LiCuO (space group I4/mmm)
functional: PBEsol
remark: without LO-TO splitting
highest zone-center phonon: 614 cm-1

LaAg8Te6 (space group R-3)
functional: HISS
calculated band gap: 0.0 eV

Mn2FeGeN (space group P4/mmm)
functional: r2SCAN
bulk modulus: 117 GPa

ordered MgSe0.5Te0.5 (space group P4/mmm)
functional: PBEsol
lowest optical phonon at the zone centre (negative if imaginary): 36.63 cm⁻¹

Ta7Mo (space group Pmmm)
functional: r2SCAN
lattice constant a: 3.279 Å
lattice constant b: 4.665 Å
lattice constant c: 9.284 Å
density: 15.93 g/cm³
mean distance to the nearest neighbour: 2.802 Å

Na3Sc2InSe6 (space group C2/m)
functional: r2SCAN
field gradient Vzz (Sc): 0.033 ×10²¹ V/m²
field gradient's asymmetry (Sc): 0.94
quadrupole coupling size (Sc): 0.178 MHz
highest NQR line (Sc): 0.035 MHz
field gradient Vzz (In): -0.30 ×10²¹ V/m²
field gradient's asymmetry (In): 0.04

dry ice (carbon dioxide)
functional: HSE06
calculated least direct gap: 8.73 eV
calculated band gap with spin-orbit coupling: 8.73 eV

MgZn2S3 (space group C2221)
functional: PBEsol
energy relative to the I-4m2 order: -1.021 meV/atom

Cd2SnO4 (space group Pbam), +3.6% shear strain between [001] and [010]
functional: HSE06
lowest optical phonon at the zone centre (negative if imaginary): 76.16 cm⁻¹

C11H11N3O3 (space group P21)
functional: r2SCAN+rVV10
mean Bader basin volume (C): 9.8 Å³
mean Bader basin volume (H): 5.1 Å³
mean Bader basin volume (O): 16.6 Å³
mean Bader basin volume (N): 12.6 Å³

LaCu7O12 (space group Im-3)
functional: r2SCAN+U
magnetic moment: 0.0 μB/atom

Ba2Pd5P (space group I4mm)
functional: r2SCAN
absorption of a small sphere in water (400 to 700 nm): 16 μm²/μm³
absorption of a small sphere in water (700 to 1350 nm): 6.7 μm²/μm³